Computed values

Crystal, Symmetry, Case, Functional, Remark, Result
La₂Si₃, P1̄, -, r²SCAN, -, D(EF) 0.46 per eV per atom
YInTeO₆, P312, -, r²SCAN, -, maximum squared thickness-shear coupling factor 0.7 %; thin-film piezo coefficient e31f (max.) 0.38 C/m2; energy harvesting figure of merit in the optimum orientation 1.4 GPa
MgTaN₂, I4₁/amd, -, optB86b-vdW, -, mean density of states in a window of roughly ±0.2 eV centred on EF 0.216 states/eV per atom
TaSi31, Cm, -, r²SCAN, the magnetic order is undecided, "site magnetic moment (max.) 0.44 μB; μ_0M_s 0.02 T; lowest energy among non-FM spin configurations, referenced to FM -3 meV per magnetic atom"
Sc₃RuGa₂AlGe₂, Amm2, -, r²SCAN, -, occupation n_4p per Ga atom 2.3; centre of gravity of the occupied Ga 4p states with respect to the Fermi energy -3.64 eV; occupation n_3p per Al atom 2.2; centre of gravity of the occupied Al 3p states with respect to the Fermi energy -3.75 eV; occupation n_4s per Ge atom 1.3; centre of gravity of the occupied Ge 4s states with respect to the Fermi energy -9.19 eV
TiSi, Cmcm, -, r²SCAN, -, average volume per atom 15 Å^3/atom
Hf8C4N, R-3m, -, r²SCAN, -, N(EF) with SOC 0.35 per eV per atom; cohesive energy per atom with spin-orbit coupling (SOC) 7.44 eV per atom
Ba₂MnTaO₆, I4/mmm, -, r2SCAN+U, -, C11 330 GPa; C12 101 GPa; C13 92.2 GPa; C33 168 GPa; C44 93.0 GPa; C66 90.7 GPa
MgLi₂SiTe₄, I4̄2m, -, HSE, -, electron effective mass m* 0.36 m_0
CoRh₄Pt₅, Pmmm, -, r²SCAN, -, D(EF) 1.38 per eV per atom
cadmium silicon diphosphide (CdSiP₂), I4̄2d, -, HSE, -, electron effective mass m* 0.33 m_0
La₃FeO₆, Cmc2₁, -, derived from the RPA on the spins' coupling (on r2SCAN+U's orbitals), too small to rank the orders, unsigned energy separation between parallel spin alignment and the most energetically favourable other spin arrangement (RPA) 0.2 meV per magnetic atom
Sr2Rh2Zn3, C2/m, -, r²SCAN, -, resistivity ρ at 300 K 26 micro-ohm cm
TlV₂TeO₈, C2/m, -, r²SCAN, -, nearest-neighbour V–O distance 1.61 angstrom; nearest-neighbour Te–O distance 1.98 angstrom; nearest-neighbour Tl–O distance 2.92 angstrom
Au(111) on BaSO₄(100), -, -, r2SCAN+rVV10 with HSE06 band edges, -, electron barrier height 3.95 eV
potassium aluminium molybdate (KAlMo₂O₈), P3̄m1, holes, r2SCAN + SOC, -, 300 K Seebeck coefficient when doped to 1e+18 carriers per cubic centimeter 677 μV K⁻¹; 300 K Seebeck coefficient when doped to 1e+19 carriers per cubic centimeter 479 μV K⁻¹; 300 K Seebeck coefficient when doped to 1e+20 carriers per cubic centimeter 284 μV K⁻¹; 300 K Seebeck coefficient when doped to 1e+21 carriers per cubic centimeter 124 μV K⁻¹
GaN(0001̄) with a ScCo overlayer, -, -, r2SCAN with HSE06 band edges, this method failed its lab check, electron barrier height 0.34 eV; hole barrier height 2.81 eV
wurtzite GaN, P63mc, Cd on Ga's site next to Li on Ga's site, HSE, -, "complex binding energy ((Cd_Ga–Li_Ga)²⁻ from Cd_Ga⁻ + Li_Ga⁻, positive if bound) -0.13 eV; complex binding energy ((Cd_Ga–Li_Ga)³⁻ from Cd_Ga⁻ + Li_Ga²⁻, positive if bound) -0.95 eV"
AgMg₂GaSe₄, I4̄2m, -, r2SCAN+rVV10, -, average on-site IFC (Ag) 48 N/m; average on-site IFC (Mg) 100 N/m; average on-site IFC (Ga) 161 N/m; average on-site IFC (Se) 127 N/m
TaNb₄Ir₅, P4/mmm, -, r²SCAN, -, D(EF) 0.75 per eV per atom
Ca₈GaAl₂, C2/m, -, r²SCAN, -, absolute value of eQV_zz/h at the aluminum nucleus 4.61 MHz; highest Al NQR frequency 1.28 MHz
PtZr₃S₆Se₂, R3̄m, [0001] axis strained uniaxially by +0.8%, r2SCAN50, -, computed band gap 3.3 eV
Al₃N₂As, P3m1, "neutral Li interstitial defect (Liᵢ), pure-element reservoirs, 36-atom supercell", mBEEF, doubtful: it includes the strain energy of another functional's geometry, ΔEf 0.2 eV
Ca₂Ga₆SiGe, Amm2, -, r²SCAN, -, unit-cell parameter a 6.339 angstrom; unit-cell edge length b 6.318 angstrom; lattice parameter c 10.04 angstrom; ρ_calc 4.947 g/cm³; mean nearest-neighbor separation 2.663 angstrom